DFT results

compound  symmetry  system  theory  remark  result  experimental value
tetragonal ZrTi2AuN  P4/mmm, #123  -  r²SCAN  -  E_above_hull 26 meV/atom; atomization energy per atom 5.77 eV atom⁻¹; Fermi-level density of states 0.46 per eV per atom; bare Sommerfeld coefficient 5.45 mJ/(mol K²); D_calc 8.68 g/cm^3; ΔHf (incl. SOC) -1.137 eV atom⁻¹  -
cubic Y3Ni6Al2  Im-3m, #229  -  r2SCAN, quasi-harmonic to first order, at constant pressure, with the electrons' part, if any  -  r2SCAN isobaric heat capacity at 300 K 265 J/(mol K)  -
tetragonal ordered Mg0.75Zn0.25Ga3  P4/mmm, #123  -  r²SCAN  -  E_above_hull 93 meV/atom; atomization energy per atom 2.54 eV atom⁻¹; Fermi-level density of states 0.31 per eV per atom; bare Sommerfeld coefficient 2.88 mJ/(mol K²); D_calc 5.75 g/cm^3  -
rhombohedral Sr2Ir5Zn12  R-3m, #166  -  r²SCAN  -  E_above_hull 82 meV/atom; atomization energy per atom 3.26 eV atom⁻¹; Fermi-level density of states 0.56 per eV per atom; bare Sommerfeld coefficient 25.3 mJ/(mol K²); D_calc 10.14 g/cm^3; ΔHf (incl. SOC) -0.264 eV atom⁻¹  -
hexagonal Nb4NiInC2  P-6m2, #187  -  r²SCAN  -  E_above_hull 92 meV/atom; atomization energy per atom 6.43 eV atom⁻¹; Fermi-level density of states 0.49 per eV per atom; bare Sommerfeld coefficient 9.28 mJ/(mol K²); D_calc 8.11 g/cm^3  -
monoclinic PbV2O6  C2/m, #12  -  r2SCAN+rVV10  -  constant-volume heat capacity at 50 K 38.7 J/(mol K); constant-volume heat capacity at 100 K 81.0 J/(mol K); constant-volume heat capacity at 200 K 136.8 J/(mol K); constant-volume heat capacity at 298 K 167.4 J/(mol K); constant-volume heat capacity at 600 K 204.3 J/(mol K); constant-volume heat capacity at 1000 K 216.9 J/(mol K)  -
monoclinic Pd7Te3  C2/m, #12  -  r²SCAN  -  E_above_hull 102 meV/atom; atomization energy per atom 3.77 eV atom⁻¹; Fermi-level density of states 0.58 per eV per atom; bare Sommerfeld coefficient 13.7 mJ/(mol K²); D_calc 10.45 g/cm^3; ΔHf (incl. SOC) -0.202 eV atom⁻¹  -
orthorhombic Hf4PdAg  Cmmm, #65  -  PBEsol+DMFT  -  Sommerfeld coefficient 5.772 mJ/(mol K²)  -
Pd-doped Cu5Sn4 (Pd on 7/15 Cu sites)  -  -  r²SCAN  -  relative volume of formation -6.98 %; enthalpy of formation -0.315 eV/atom; decomposition energy (compound minus competing phases) 0.0031 eV/atom  -
BaCuAgAs2  I-4m2  -  r²SCAN  -  E_above_hull 69 meV/atom; atomization energy per atom 3.45 eV atom⁻¹; Fermi-level density of states 0.32 per eV per atom; bare Sommerfeld coefficient 3.75 mJ/(mol K²); D_calc 6.93 g/cm^3  -
orthorhombic NpCoGe2  Cmcm, #63  -  r²SCAN  -  E_above_hull 0.0 meV/atom; atomization energy per atom 4.71 eV atom⁻¹; Fermi-level density of states 0.57 per eV per atom; bare Sommerfeld coefficient 5.36 mJ/(mol K²); D_calc 10.29 g/cm^3; ΔHf (incl. SOC) -0.469 eV atom⁻¹  -
hexagonal SrAuP  P-6m2, #187  -  PET-OMAD-S (machine-learned potential)  -  wavenumber of the lowest-lying optical phonon at the Brillouin zone centre (negative if imaginary) 101.8 cm^-1; αV/3 (300 K) 15.43 ppm/°C; linear thermal expansion coefficient perpendicular to the c axis at 300 K 11.05 ppm/°C; linear thermal expansivity along c at 300 K 24.18 ppm/°C; mode-averaged Grüneisen parameter at T = 300 K 1.702; isobaric heat capacity Cp at T = 300 K 72.96 J/(mol K)  -
YTiAu2Ge2  P3m1  on the lattice of YScAu2Ge2  PBEsol+DMFT  -  Sommerfeld coefficient 27.804 mJ/(mol K²)  -
monoclinic ZrTiCu  Cm, #8  -  PBEsol+DMFT  -  Sommerfeld coefficient 4.188 mJ/(mol K²)  -
wurtzite-derived MgGeN2  -  -  r²SCAN  -  constant-volume heat capacity at 50 K 4.8 J/(mol K); constant-volume heat capacity at 100 K 20.4 J/(mol K); constant-volume heat capacity at 200 K 49.2 J/(mol K); constant-volume heat capacity at 298 K 68.0 J/(mol K); constant-volume heat capacity at 600 K 89.2 J/(mol K); constant-volume heat capacity at 1000 K 95.6 J/(mol K)  -
monoclinic Ca4FeNi2C5  C2/m, #12  -  PBEsol+DMFT  not the ground state  Sommerfeld coefficient 48.26 mJ/(mol K²)  -
Ca3GaN  Pm-3m  -  r²SCAN  -  E_above_hull 49 meV/atom; atomization energy per atom 3.48 eV atom⁻¹; Fermi-level density of states 0.61 per eV per atom; bare Sommerfeld coefficient 7.15 mJ/(mol K²); D_calc 2.96 g/cm^3  -
monoclinic Ag2Ni2AsO6  C2/m, #12  -  r²SCAN  -  E_above_hull 35 meV/atom; atomization energy per atom 4.14 eV atom⁻¹; Fermi-level density of states 0.35 per eV per atom; bare Sommerfeld coefficient 9.2 mJ/(mol K²); D_calc 6.22 g/cm^3  -
MgGaAlO4  P4122  -  r²SCAN  -  constant-volume heat capacity at 50 K 5.6 J/(mol K); constant-volume heat capacity at 100 K 30.1 J/(mol K); constant-volume heat capacity at 200 K 86.8 J/(mol K); constant-volume heat capacity at 298 K 121.1 J/(mol K); constant-volume heat capacity at 600 K 157.5 J/(mol K); constant-volume heat capacity at 1000 K 168.0 J/(mol K)  -
amorphous Fe68B12Nb12Co8  -  -  r²SCAN  a learned potential made the glass  S_vib(300 K) 3.26 k_B per atom; zero-point vibrational energy 43.1 meV/atom  -
tetragonal Sc2PdAl8  P4/mmm, #123  -  r²SCAN  -  E_above_hull 11 meV/atom; atomization energy per atom 4.24 eV atom⁻¹; Fermi-level density of states 0.29 per eV per atom; bare Sommerfeld coefficient 7.5 mJ/(mol K²); D_calc 3.63 g/cm^3  -
hexagonal Ti2NbCu6  P6/mmm, #191  at 4.5 GPa  PBEsol+DMFT  -  Sommerfeld coefficient 11.331 mJ/(mol K²)  -
rhombohedral YCu3S3  R-3, #148  -  r²SCAN  -  phonon entropy Sph(50 K) 28.0 J/(mol K); phonon entropy Sph(100 K) 84.0 J/(mol K); phonon entropy Sph(200 K) 174.3 J/(mol K); phonon entropy Sph(298 K) 237.3 J/(mol K); phonon entropy Sph(600 K) 354.2 J/(mol K); phonon entropy Sph(1000 K) 442.4 J/(mol K)  -
orthorhombic BaYAuSi3  Fmmm, #69  -  r²SCAN  -  E_above_hull 101 meV/atom; atomization energy per atom 4.58 eV atom⁻¹; Fermi-level density of states 0.41 per eV per atom; bare Sommerfeld coefficient 5.76 mJ/(mol K²); D_calc 6.11 g/cm^3; ΔHf (incl. SOC) -0.666 eV atom⁻¹  -
Sc2IrPd3Sn4  P-4m2  -  r²SCAN  -  E_above_hull 240 meV/atom; atomization energy per atom 4.54 eV atom⁻¹; Fermi-level density of states 0.62 per eV per atom; bare Sommerfeld coefficient 14.7 mJ/(mol K²); D_calc 8.62 g/cm^3; ΔHf (incl. SOC) -0.486 eV atom⁻¹  -
tetragonal CoNiCu4  P4/mmm, #123  -  PBEsol+DMFT  -  Sommerfeld coefficient 37.656 mJ/(mol K²)  -
Ti2ZnAl3  P63/mmc  -  PBEsol+DMFT  -  Sommerfeld coefficient 11.532 mJ/(mol K²)  -
anti-NiAs-type NbN  -  -  r²SCAN  -  phonon entropy Sph(50 K) 0.6 J/(mol K); phonon entropy Sph(100 K) 4.4 J/(mol K); phonon entropy Sph(200 K) 17.6 J/(mol K); phonon entropy Sph(298 K) 30.4 J/(mol K); phonon entropy Sph(600 K) 59.8 J/(mol K); phonon entropy Sph(1000 K) 84.0 J/(mol K)  NbN (phase not stated): standard entropy = 34.52 J/(mol K) (298 K)
tetragonal ScAgGe2  P4/mmm, #123  -  r²SCAN  -  E_above_hull 142 meV/atom; atomization energy per atom 3.97 eV atom⁻¹; Fermi-level density of states 0.43 per eV per atom; bare Sommerfeld coefficient 4.04 mJ/(mol K²); D_calc 6.94 g/cm^3  -
La5Cu4AuAl15  I4mm  -  r²SCAN  -  E_above_hull 2 meV/atom; atomization energy per atom 4.25 eV atom⁻¹; Fermi-level density of states 0.26 per eV per atom; bare Sommerfeld coefficient 15.5 mJ/(mol K²); D_calc 5.19 g/cm^3; ΔHf (incl. SOC) -0.558 eV atom⁻¹  -
monoclinic Ba6AgN2  C2/m, #12  -  r2SCAN+rVV10  -  E_above_hull 75 meV/atom; atomization energy per atom 3.31 eV atom⁻¹; Fermi-level density of states 0.40 per eV per atom; bare Sommerfeld coefficient 8.46 mJ/(mol K²); D_calc 4.25 g/cm^3  -
monoclinic Pd7Cu3  C2/m, #12  -  r²SCAN  -  E_above_hull 9 meV/atom; atomization energy per atom 4.10 eV atom⁻¹; Fermi-level density of states 0.99 per eV per atom; bare Sommerfeld coefficient 23.3 mJ/(mol K²); D_calc 11.12 g/cm^3  -